When tetragonal La$_{2}$PdCu intermetallic (space group P4/mmm, tetragonal) is calculated with r²SCAN, the volume of the conventional unit cell is 97.88 Å³ and the number of formula units Z is 1.
We ran r²SCAN on monoclinic CsNbWO$_{6}$ (cesium niobium tungsten oxide) (space group Cc, monoclinic) and found that its cell volume is 567.4 Å³, its number of formula units Z is 4 and its volume per atom is 15.76 Å³.
When hexagonal LiAgF$_{2}$ (lithium silver fluoride) (space group P6$_{3}$/mmc, hexagonal) is calculated with PBEsol, the volume of the conventional unit cell (Z = 2) is 85.98 Å³ and the volume per atom is 10.75 Å³.
We ran r2SCAN+D3(BJ) on rhombohedral Bi2Se3 (space group R-3m) and found that its unit cell volume (hexagonal axes, Z = 3) is 435.0 Å³.